{"formula": "MnRu2Zn", "sg": "P4/mmm", "xc": "r²SCAN + SOC", "magnetic anisotropy constant K [MJ/m³]": 1.19, "magnetic anisotropy ΔE [meV per magnetic atom]": 0.39}